Task: estimate the PBEsol result for RhVTa₅Sb (No. 25).
Answer: net magnetic moment 0.29 μB per formula unit

Task: estimate the r2SCAN+rVV10 result for In₃KCl₆ (No. 26).
Answer: net magnetic moment 0.00 μB per formula unit

Task: estimate the r2SCAN result for AlGa₃Ca₃ (No. 12).
Answer: net magnetic moment 0.00 μB per formula unit

Q: What does r2SCAN give for FeNi₂Se₄ (No. 227)?
A: The net magnetic moment is 1.65 μB per formula unit.

Q: What does r2SCAN give for Cu₂NiCo (No. 119) (remark: another spin order may be lower)?
A: The net magnetic moment is 2.35 μB per formula unit.

Task: estimate the r2SCAN result for Pt₂TiScSr (No. 119).
Answer: net magnetic moment 0.00 μB per formula unit

Task: estimate the r2SCAN result for GaCrCo₂ Heusler alloy.
Answer: net magnetic moment 3.10 μB per formula unit

Task: estimate the r2SCAN result for SnRbSb (No. 186).
Answer: net magnetic moment 0.00 μB per formula unit

Q: What does LDA give for BaMnO3 (P63mc) (remark: in its own antiferromagnetic order)?
A: The net magnetic moment is 0.00 μB per formula unit.

Q: What does r2SCAN+rVV10 give for BiPtIrBa₆ (No. 149)?
A: The net magnetic moment is 0.00 μB per formula unit.

Q: What does r2SCAN give for Sn₇Zr₂₄TeO₆₄ (No. 215)?
A: The net magnetic moment is 0.00 μB per formula unit.

Q: What does r2SCAN+rVV10 give for GaCuO₃ (No. 148)?
A: The net magnetic moment is 0.00 μB per formula unit.